{"compound": "BaLa5Se8", "space_group": "I-4, tetragonal", "method": "r2SCAN+D4", "unit-cell volume (Z = 2) [Å³]": 771.1}
{"compound": "NaSnTeI", "space_group": "P4/nmm, tetragonal", "method": "r2SCAN+rVV10", "unit cell volume (16 atoms) [Å³]": 520.5}
{"compound": "Ga2Al4As5P", "space_group": "P3m1", "method": "LC-ωPBE", "cell volume V [Å³]": 258.9, "number of formula units Z": 1}
{"compound": "Ta3B2", "space_group": "P4/mbm, tetragonal", "method": "AM05", "volume of the conventional unit cell (Z = 2) [Å³]": 123.5}
{"compound": "BaPdUO6", "space_group": "P-31c", "method": "r2SCAN meta-GGA", "volume of the conventional unit cell [Å³]": 295.9, "number of formula units Z": 2}
{"compound": "Cu6AlGe", "space_group": "P-6m2, hexagonal", "method": "HSE06 hybrid DFT", "volume of the conventional unit cell [Å³]": 100.9, "number of atoms in the cell": 8, "volume per atom [Å³]": 12.62}
{"compound": "LaCoPoO6", "space_group": "P312, trigonal", "method": "HSE06 hybrid DFT", "cell volume V (Z = 1) [Å³]": 121.3}
{"compound": "Ag2SeO3", "space_group": "P2_1/c, monoclinic", "method": "r2SCAN+rVV10", "cell volume V [Å³]": 337.4, "number of formula units Z": 4}
{"compound": "Y2Ag3", "space_group": "I4/mmm, tetragonal", "method": "r2SCAN meta-GGA", "cell volume V [Å³]": 223.4, "number of formula units Z": 2}
{"compound": "wurtzite ZnS", "space_group": "P63mc", "method": "r2SCAN meta-GGA", "volume of the conventional unit cell [Å³]": 78.36, "number of formula units Z": 2}
{"compound": "LaYSeP", "space_group": "R3m, rhombohedral", "method": "r2SCAN meta-GGA", "cell volume V (hexagonal axes, 12 atoms) [Å³]": 308.8}
{"compound": "Rb2HfCl2I4", "space_group": "C2/m, monoclinic", "method": "HSE06 hybrid DFT", "unit cell volume [Å³]": 728.3, "number of formula units Z": 2, "volume per atom [Å³]": 40.46}